Simulation summary

YMg2Cu3 [P63/mmc] by r²SCAN => interband ε2 (0.5 eV) 106, interband ε2 (0.75 eV) 51, interband ε2 (1 eV) 35, interband ε2 (1.25 eV) 30, interband ε2 (1.5 eV) 22, interband ε2 (2 eV) 9.2
L12-ordered Ni3Co by GGA-PBEsol => volume 10 Å³ per atom
Ba2Mg2B2TeO10 [No. 64], temp. 600 K by r²SCAN => frequency below which heat is carried in 100 nm grains (50%) 79 cm-1, frequency below which heat is carried in 100 nm grains (90%) 327 cm-1
Ta2O5 [No. 55] by GGA-PBEsol => electron effective mass 0.69 electron masses
Ba2PI [R-3m] by r2SCAN+rVV10 => energy above hull 0.0 meV/atom, cohesive energy 4.07 eV/atom, density 4.50 g/cm³, formation energy with spin-orbit coupling -1.705 eV/atom; vs measured: density 4.48 g/cm³ (anti-α-NaFeO2 type)
ordered Hg0.8Zn0.2S [No. 160] by GGA-PBEsol => volume 24 Å³ per atom
SrCaSn4 [F-43m] by r²SCAN => unscreened plasma energy of free electrons 3.86 eV, lowest plasmon 12.25 eV, plasmonic quality −ε1/ε2 at 633 nm 1.8, sunlight absorbed by an opaque piece 21 %, daylight through a 10 nm film 41 %, mean interband ε2 from 800 to 2500 nm 40
ordered Hf0.5Ti0.5Mn2 [No. 36] by r²SCAN => magnetisation 0.53 T, size of the spin polarisation at Fermi level 24 %
ScSi/ZnTe (001) by r²SCAN => interface energy -0.42 J/m²
RbBe2AlF8 [R-3m] by r²SCAN => r2SCAN gap without the coupling 7.68 eV
VPd4Au3 [No. 139] by r²SCAN => sizes of spin moments (with spin-orbit coupling, V) 1.81 μB
BiIn3S4 [Cc] by r2SCAN with spin–orbit coupling (remark: The undoped crystal's own electrons and holes change the coefficient by 10 μV/K or more up to 10¹⁸ per cm³ at 600 K and up to 10¹⁹ at 900 K, and the second set's often at heavier doping and lower temperature too. Those values, of which some even have their sign reversed, hang on the gap, and on giving electrons and holes the same relaxation time. r2SCAN usually makes a gap too narrow. HSE06 gives these bands a gap of 1.05 eV) => undoped conductivity over relaxation time (best conducting, 600 K) 0.0039 ×10¹⁸ per Ω m s, undoped conductivity over relaxation time (best conducting, 900 K) 0.089 ×10¹⁸ per Ω m s, undoped conductivity over relaxation time (second, 600 K) 0.0022 ×10¹⁸ per Ω m s, undoped conductivity over relaxation time (second, 900 K) 0.051 ×10¹⁸ per Ω m s, undoped conductivity over relaxation time (third, 600 K) 0.0021 ×10¹⁸ per Ω m s, undoped conductivity over relaxation time (third, 900 K) 0.048 ×10¹⁸ per Ω m s
Ta2Mn4Al3C3 [No. 15] by r²SCAN => electrons per atom (filled shells, C 2p) 3.4, band centre from the Fermi level (filled shells, C 2p) -5.02 eV
MnFe5Si4(510) [No. 12] by r²SCAN => work function 4.7 eV
Mg3Bi2 [No. 167] by r2SCAN+rVV10 => theoretical band gap with spin-orbit coupling 0.00 eV; vs measured: Mg3Bi2 (amorphous): optical gap 0.42 eV (film, annealed at 200 K, 40.4 at.% Bi, optical absorption)
FrAgSnCl6 [No. 149] by HSE => volume 36 Å³ per atom
Sc2ZrPd5 [No. 55] by r²SCAN => states at the Fermi level 0.54 per eV per atom
chalcopyrite MgSnP2 by AFQMC on the volume (with the RPA's size correction) => bulk modulus by AFQMC 65.1 GPa, volume by AFQMC 24.63 Å³ per atom, correction by AFQMC to the volume -1.6 %
Ta2Sn2S7Se [P3m1], at 0.5 GPa by HSE12s => density of states within about 0.4 eV of the Fermi level 0.258 states/eV per atom
GeS [P21/m] by r2SCAN+D4 => formation energy -0.3 eV per atom; vs measured: GeS (orthorhombic, Pnma): formation enthalpy -69 kJ/mol
BaBiTaO6 [P-31c] by r²SCAN => shear modulus 33.4 GPa, Young's modulus 88.4 GPa, Poisson ratio 0.32, density 6.92 g/cm³, hydrostatic bulk modulus 72.7 GPa, universal anisotropy index 1.5
OsPS [No. 14], 189Os Mössbauer spectrum by r²SCAN => isomer shift against a source of ¹⁸⁹Ir (Os) 0.28 mm/s
Ba2CrSbO6 [No. 12], at the lattice parameters of Sr2CrSbO6 by PBEsol+DMFT => largest lasting moment of a d shell in the paramagnet 2.918 μB, largest instantaneous moment of a d shell 3.054 μB
TiNbC [No. 8] by HSE (remark: doubtful: the cell and its end members may not have kept one structure) => energy of mixing from Nb2C and Ti2C in the P-3m1 structure 4.457 meV/atom
Au6AgSn5 [Pm], Zn substituting for Ag, 1 in 4 by HSE => substitution energy -0.5 eV
MoB3As5 [No. 186] by r²SCAN => formation energy -0.1 eV per atom
Sr(NO3)2 [No. 205] by r2SCAN with spin–orbit coupling => r2SCAN gap with the coupling 4.39 eV
SrBi2Mo4O16 [No. 15] by r2SCAN shifted to the HSE06 gap => refractive index at 589 nm (along b) 2.30, refractive index at 589 nm (at 25° from c) 2.31, refractive index at 589 nm (at 26° from a) 2.35
BiGaSe3 [No. 11] by r2SCAN+rVV10 => quadrupole coupling size (Ga) 23.8 MHz, highest NQR line (Ga) 12.1 MHz
Si3C4 [No. 44], N at the C position (N_C) (site 6 of 8), 6.25% N doping by r²SCAN => lattice constant a 2.914 Å, lattice constant b 2.976 Å, lattice constant c 31.36 Å, mean distance from the doped site to its 4 nearest neighbours 1.857 Å, change in volume per atom -0.922 %
NaIn2Cl3 [No. 71] by GAM => theoretical band gap 2.1 eV
CsRb2MgBr5 [Immm], -1.5% biaxial strain in the (100) plane by GGA-PBEsol => theoretical smallest direct gap 3.818 eV